r²SCAN with HSE06 band edges run on CaMgP2O7 (P-1), F on O's site, site 2i at 0.37 0.1 0.66, in the growth that favours it most finished: formation energy at the VBM for charge state +1 = -2.55 eV, formation energy at the VBM for charge state 0 = 2.60 eV, formation energy at the VBM for charge state -1 = 6.71 eV
r²SCAN+rVV10 with HSE06 band edges run on GaInAs2 (I-42d), As_i, in the growth that favours it most (remark: further charges may be stable) finished: formation energy at the VBM for charge state +1 = 2.40 eV, formation energy at the VBM for charge state -1 = 3.94 eV
r²SCAN with HSE06 band edges run on Ba2Sn (Pnma), C on Sn's site, in the growth that favours it most finished: formation energy at the VBM for charge state +3 = 2.94 eV, formation energy at the VBM for charge state +2 = 2.31 eV, formation energy at the VBM for charge state +1 = 2.43 eV, formation energy at the VBM for charge state 0 = 2.58 eV, formation energy at the VBM for charge state -1 = 3.00 eV
r²SCAN+rVV10 with HSE06 band edges run on In2TeSe2 (I41md), interstitial Te, in the growth that favours it most (remark: further charges may be stable) finished: formation energy at the VBM for charge state +3 = 0.20 eV, formation energy at the VBM for charge state +2 = -0.20 eV, formation energy at the VBM for charge state +1 = 0.48 eV
r²SCAN with HSE06 band edges run on LaCuS2 (P21/c), Zr on La's site, in the growth that favours it most (remark: further charges may be stable) finished: formation energy at the VBM for charge state +1 = -0.05 eV, formation energy at the VBM for charge state 0 = 1.61 eV, formation energy at the VBM for charge state -1 = 3.85 eV, formation energy at the VBM for charge state -2 = 6.07 eV, formation energy at the VBM for charge state -3 = 8.44 eV
r²SCAN with HSE06 band edges run on AgI3O8 (Pnc2), F on O's site, site 4c at 0.08 0.25 0.41, in equilibrium with the phases into which the crystal would decompose finished: formation energy at the VBM for charge state +1 = -0.92 eV, formation energy at the VBM for charge state 0 = 1.23 eV, formation energy at the VBM for charge state -1 = 2.90 eV
r²SCAN+rVV10 with HSE06 band edges run on K3PaSn2S6 (C2/m), Sb on Sn's site, in the growth that favours it most (remark: further charges may be stable) finished: formation energy at the VBM for charge state +1 = -0.42 eV
r²SCAN with HSE06 band edges run on Rh2O3(II)-type In2O3, O_i, in the growth that favours it most finished: formation energy at the VBM for charge state +2 = 1.45 eV, formation energy at the VBM for charge state 0 = 3.01 eV, formation energy at the VBM for charge state -1 = 5.98 eV, formation energy at the VBM for charge state -2 = 8.49 eV
r²SCAN with HSE06 band edges run on Lu2Ge2O7 (P-1), V_O, site 2i at 0.04 0.9 0.64, in the growth that favours it most (remark: further charges may be stable) finished: formation energy at the VBM for charge state +2 = -4.68 eV, formation energy at the VBM for charge state +1 = -1.22 eV, formation energy at the VBM for charge state 0 = 1.76 eV
r²SCAN with HSE06 band edges run on Na2Cu4S3 (C2/m), Mg on Na's site, site 4i at 0.17 0 0.34, in the growth that favours it most (remark: further charges may be stable) finished: formation energy at the VBM for charge state +1 = 0.76 eV, formation energy at the VBM for charge state -1 = 2.17 eV
r²SCAN+rVV10 with HSE06 band edges run on hexagonal BN, P_N, in the growth that favours it most finished: formation energy at the VBM for charge state +1 = 2.91 eV, formation energy at the VBM for charge state 0 = 3.63 eV, formation energy at the VBM for charge state -1 = 8.48 eV, formation energy at the VBM for charge state -2 = 13.96 eV
r²SCAN with HSE06 band edges run on tetragonal MoSrO4, V_Sr, in the growth that favours it most (remark: further charges may be stable) finished: formation energy at the VBM for charge state +2 = 2.81 eV, formation energy at the VBM for charge state +1 = 3.38 eV, formation energy at the VBM for charge state 0 = 4.37 eV, formation energy at the VBM for charge state -1 = 5.54 eV, formation energy at the VBM for charge state -2 = 7.02 eV
r²SCAN+rVV10 with HSE06 band edges run on MoW2Se6 (P-6m2), F_Se, site 2g at 0 0 0.08, in the growth that favours it most (remark: further charges may be stable) finished: formation energy at the VBM for charge state 0 = 1.67 eV, formation energy at the VBM for charge state -1 = 3.06 eV
r²SCAN+rVV10 with HSE06 band edges run on Sn2CaF6 (P-1), Sb_Sn, site 2i at 0.49 0.24 0.13, in the growth that favours it most (remark: further charges may be stable) finished: formation energy at the VBM for charge state +1 = -1.61 eV, formation energy at the VBM for charge state 0 = 1.53 eV, formation energy at the VBM for charge state -1 = 4.58 eV, formation energy at the VBM for charge state -2 = 7.73 eV, formation energy at the VBM for charge state -3 = 10.79 eV
r²SCAN with HSE06 band edges run on Al2ZnSe4 (I-4), Se_i, in the growth that favours it most finished: formation energy at the VBM for charge state +4 = 1.28 eV, formation energy at the VBM for charge state +3 = 0.65 eV, formation energy at the VBM for charge state +2 = 0.42 eV, formation energy at the VBM for charge state +1 = 1.30 eV, formation energy at the VBM for charge state 0 = 2.20 eV, formation energy at the VBM for charge state -2 = 7.97 eV
r²SCAN with HSE06 band edges run on SrSF (Cmce), V_S, in the growth that favours it most finished: formation energy at the VBM for charge state 0 = 0.78 eV